* RhPtCu₂ (P4/mmm): PBEsol crystal density 13.70 g/cm³, mean NN distance 2.551 Å, cell parameter a 3.002 Å, lattice parameter c 5.717 Å, average nearest-neighbor distance at the 14-coordinate Cu site 2.728 Å